Calculated properties

formula & space group & theory & result \\
\hline
tetragonal ordered ZnGe0.25Si0.75Sb2 & P-4, no. 81 & LDA & cell volume V 428.3 Å³; number of atoms in the cell 16 \\
monoclinic IrP3Si3 & Cm, no. 8 & GGA-PBE & cell volume V (Z = 2) 236.7 Å³ \\